First-principles data

| Compound | Space group | Case | Functional | Result | measured |
|---|---|---|---|---|---|
| monoclinic K$_{2}$MgZn$_{2}$Se$_{4}$ | No. 12 | - | r2SCAN+rVV10 shifted to the HSE06 gap | n$_{∞}$ 2.24; high-frequency dielectric constant ε$_{∞}$ 5.02; n at 589 nm 2.35; static electronic birefringence 0.076; birefringence at 589 nm 0.094; Abbe number (ν$_{d}$) 15 | - |
| monoclinic BiInTe$_{3}$ | No. 11 | conduction-band electrons | HSE06 + spin-orbit coupling | Seebeck coefficient at 900 K and a carrier concentration of 1e+18 cm⁻³ -83 μV/K; Seebeck coefficient at 900 K and a carrier concentration of 1e+19 cm⁻³ -116 μV/K; Seebeck coefficient at 900 K and a carrier concentration of 1e+20 cm⁻³ -137 μV/K | - |
| Sc3GaAl3N7 | R3m | - | rSCAN | electron effective mass 0.48 m₀ | - |
| KBa2Al2F11 | I4/mmm | - | r2SCAN + spin-orbit coupling | r2SCAN-calculated gap including spin-orbit effects 8.26 eV | - |
| anatase HfO$_{2}$ | No. 141 | - | r2SCAN | high-frequency dielectric constant ε$_{∞}$ 3.87; vibrational part of the static dielectric constant 8.84; optical index n 1.97; birefringence δ 0.019; normal-incidence reflectivity from ε$_{∞}$ 0.106; clamped-ion polarisability 4.91 Å³ per formula unit | HfO2 (phase not stated): electronic permittivity = 4 (from refractive index squared), refractive index = 1.95 (infrared) |
| Ag2CdGeSe2Te2 | Fmm2 | (110) surface, 15.3 Å film | HISS+SOC | calculated min. direct gap 1.758 eV | - |
| alpha-MoO3 | Pnma | - | r2SCAN | bulk modulus B$_{0}$ 42 GPa | - |
| monoclinic BiSeI | No. 11 | 2D sheet, 2 monolayers | HSE06+D3 | surface ionisation energy 6.53 eV | BiSeI (Pnma): surface ionisation energy = 6.3 eV (approximate, BiOI contamination on sample surface) |